At the r2SCAN with HSE06 band edges level, interstitial H in IrSbS (Pbca) (in the growth that favours it most) shows a formation energy with Fermi level in mid gap of 1.69 eV.

According to r2SCAN+rVV10 with HSE06 band edges, a B monovacancy in triclinic Na2B12I12 (P-1) (Wyckoff position 2i (0.31, 0.52, 0.04), chemical potentials set by the decomposition products) has a formation energy with Fermi level in mid gap of 3.88 eV.

At the r2SCAN with HSE06 band edges level, an Al monovacancy in alumotantite (aluminum tantalate) (in the growth limit that most favours this defect) shows a formation energy with Fermi level in mid gap of 1.66 eV.

According to r2SCAN+rVV10 with HSE06 band edges, the H interstitial in tetragonal LiTlS (P4/nmm) (in the growth limit that most favours this defect) has a formation energy with Fermi level in mid gap of 0.87 eV.